| crystal | symmetry | system | experimental value | method | remark | result |
|---|---|---|---|---|---|---|
| In₃AuPt₂Y₃ | P6̄2m, #189 | - | - | r²SCAN | - | reflectivity at 450 nm 49 %; reflectivity at 550 nm 56 %; reflectivity at 633 nm 52 %; reflectivity at 650 nm 51 % |
| MoCeCa₂O₆ | P2₁/c, #14 | - | - | r2SCAN+U | - | magnetic moment per atom 0.20 μB/atom |
| NbNaN₂(0001) surface | R3̄m, #166 | a half layer of Na termination above N, from the bulk band edges | - | r²SCAN | The ionisation energy lies outside the usual range, so it may be wrong | surface EA -0.13 eV |
| ordered crystalline ZnGaInO₄ | - | diffusion of interstitial Mg, q = +2 | - | r²SCAN | this method missed its lab check | migration energy barrier in the [0 1 0] direction 1.02 eV |
| Ca₃Se₂S | P3̄m1, #164 | - | - | r2SCAN+rVV10 | - | vibrational free energy F_vib at T = 50 K 31 meV per atom; vibrational free energy F_vib at T = 100 K 28 meV per atom; vibrational free energy F_vib at T = 200 K 11 meV per atom; vibrational free energy F_vib at T = 298 K -17 meV per atom; vibrational free energy F_vib at T = 600 K -147 meV per atom; vibrational free energy F_vib at T = 1000 K -378 meV per atom |
| VTi₃Se₈ | R3̄m, #166 | - | - | r2SCAN+rVV10 | - | mean Bader effective charge QB of Ti 1.70 e; mean Bader effective charge QB of V 1.43 e; mean Bader effective charge QB of Se -0.81 e |
| AuPd₄Y | F4̄3m, #216 | - | - | r²SCAN | - | bulk modulus K 149 GPa |
| Sr5ZrTi4O15 | R-3m | - | - | HSE | - | ρ 5.20 g/cm3; energy above the lowest-energy combination of other phases 14 meV per atom |
| SnAuNd | P6₃/mmc, #194 | - | - | r²SCAN | - | elastic stiffness C11 158 GPa; elastic stiffness C12 85.9 GPa; elastic stiffness C13 50.0 GPa; elastic stiffness C33 84.0 GPa; elastic stiffness C44 34.8 GPa |
| ordered Sc₀.₂₅Al₀.₇₅N | R3m, #160 | -0.75% (0001) biaxial strain | - | PET-MAD-S 1.6 (machine-learned potential) | - | cell volume per atom 11.3 Å³ per atom |
| amorphous Ta77Al23 oxide | - | - | - | r2SCAN with HSE06's shift | a learned potential made the glass | calculated Eg (Tauc) 4.80 eV; refractive index at 633 nm 2.009 |
| 1T-HfS2 | P-3m1 | - | static permittivity 23.1 (CdI2 type, in the basal plane, 298 K, from oscillator fit to reflectance, infrared reflectance) | r2SCAN and r2SCAN+rVV10 | - | static relative permittivity 25.3 |